First-principles data

Sr2AmSbO6 [P21/c]
functional: DFT-r2SCAN
magnetic moment per formula unit: 6.0 μB

rhombohedral SrCa2Cd2S5 (strontium calcium cadmium sulfide) [No. 160]
functional: r2SCAN+rVV10
total spin moment: 0.00 μB/formula unit

tetragonal U-Pb compound UPb [No. 123]
functional: DFT (LDA)
remark: another spin order may be lower
magnetic moment per formula unit: 2.65 μB

orthorhombic Mg4NiRhCo2Sb4 [No. 23]
functional: DFT-PBEsol
remark: another spin order may be lower
total spin moment per formula unit: 1.72 μB